## CSe2 (space group P-3m1, no. 164)
PET-OMat-S (machine-learned potential) results
remark: doubtful: it includes the strain energy of another functional's geometry
energy relative to the Cmce phase: 657.5 meV/atom